Compound, Symmetry, Case, Functional, Remark, Result, measured
BaZn₃Ge₂ (barium zinc germanide), C2/m, -, r2SCAN, -, energy above hull 78 meV/atom; cohesive energy 2.67 eV/atom; states at Fermi level 0.20 per eV per atom; unenhanced Sommerfeld coefficient 2.76 mJ/(mol K²); density 6.32 g/cm³, -
HfPdAgIn intermetallic, F4̄3m, -, r2SCAN, -, energy above hull 49 meV/atom; cohesive energy 4.34 eV/atom; states at Fermi level 0.36 per eV per atom; unenhanced Sommerfeld coefficient 3.40 mJ/(mol K²); density 11.59 g/cm³; formation energy with spin-orbit coupling -0.407 eV/atom, -
Fe6In2SnPb3, Imm2, at 6 GPa, PBEsol+DMFT, not the ground state, electronic heat capacity coefficient γ 431.9 mJ/(mol K²), -
Y₄SbTe₂S, P2/m, -, r2SCAN+rVV10, -, energy above hull 55 meV/atom; cohesive energy 5.23 eV/atom; states at Fermi level 0.41 per eV per atom; unenhanced Sommerfeld coefficient 7.76 mJ/(mol K²); density 5.85 g/cm³; formation energy with spin-orbit coupling -1.695 eV/atom, -
IrCo₂Pt₂ intermetallic, P4/n, -, PBEsol+DMFT, -, electronic heat capacity coefficient γ 49.065 mJ/(mol K²), -
Ba₂CaPt₄Zn₃ intermetallic, P4̄m2, -, r2SCAN, -, energy above hull 77 meV/atom; cohesive energy 4.06 eV/atom; states at Fermi level 0.44 per eV per atom; unenhanced Sommerfeld coefficient 10.4 mJ/(mol K²); density 9.71 g/cm³; formation energy with spin-orbit coupling -0.695 eV/atom, -
Fe₀.₆₁B₀.₂₄Zr₀.₁₅ amorphous alloy, -, -, r2SCAN, a learned potential made the glass, vibrational entropy at 300 K 3.05 k_B per atom; zero-point energy 49.5 meV/atom, -
GdBiO₃ (gadolinium bismuth oxide), R3̄, -, r2SCAN, -, vibrational entropy (50 K) 16.0 J/(mol K); vibrational entropy (100 K) 45.0 J/(mol K); vibrational entropy (200 K) 97.0 J/(mol K); vibrational entropy (298 K) 137.0 J/(mol K); vibrational entropy (600 K) 217.0 J/(mol K); vibrational entropy (1000 K) 279.0 J/(mol K), -
BaMnO₂Se, Cmcm, -, r2SCAN, -, isochoric heat capacity (50 K) 31.5 J/(mol K); isochoric heat capacity (100 K) 60.0 J/(mol K); isochoric heat capacity (200 K) 90.0 J/(mol K); isochoric heat capacity (298 K) 104.5 J/(mol K); isochoric heat capacity (600 K) 118.5 J/(mol K); isochoric heat capacity (1000 K) 122.5 J/(mol K), -
In₃Ag₂Co₂Sb₃ (indium silver cobalt antimonide), P3m1, -2.4% uniaxial strain along [1-100], PBEsol+DMFT, -, electronic heat capacity coefficient γ 15.09 mJ/(mol K²), -
Zr₄InSn intermetallic, P4/mcc, -, r2SCAN, -, energy above hull 91 meV/atom; cohesive energy 5.11 eV/atom; states at Fermi level 0.72 per eV per atom; unenhanced Sommerfeld coefficient 10.20 mJ/(mol K²); density 7.21 g/cm³; formation energy with spin-orbit coupling -0.376 eV/atom, -
CoNi₂ intermetallic, Cmcm, -, r2SCAN, -, energy above hull 14 meV/atom; cohesive energy 4.68 eV/atom; states at Fermi level 0.88 per eV per atom; unenhanced Sommerfeld coefficient 6.21 mJ/(mol K²); density 9.21 g/cm³, -
γ-tungsten trioxide (WO3), -, -, r2SCAN, -, vibrational entropy (50 K) 5.6 J/(mol K); vibrational entropy (100 K) 19.2 J/(mol K); vibrational entropy (200 K) 50.0 J/(mol K); vibrational entropy (298 K) 76.0 J/(mol K); vibrational entropy (600 K) 133.6 J/(mol K); vibrational entropy (1000 K) 181.2 J/(mol K), standard entropy 75.9 J/(mol K) (298 K)
NaTlAu₂Te₂ (sodium thallium gold telluride), P3̄m1, -, r2SCAN+rVV10, -, energy above hull 23 meV/atom; cohesive energy 3.06 eV/atom; states at Fermi level 0.03 per eV per atom; unenhanced Sommerfeld coefficient 0.48 mJ/(mol K²); density 8.83 g/cm³; formation energy with spin-orbit coupling -0.342 eV/atom, -
LaMg₆Ge₂ (lanthanum magnesium germanide), P4/mmm, -, r2SCAN, -, energy above hull 32 meV/atom; cohesive energy 2.78 eV/atom; states at Fermi level 0.28 per eV per atom; unenhanced Sommerfeld coefficient 6.03 mJ/(mol K²); density 3.54 g/cm³, -
TaCo₄Cu intermetallic, F4̄3m, -, PBEsol+DMFT, -, electronic heat capacity coefficient γ 40.734 mJ/(mol K²), -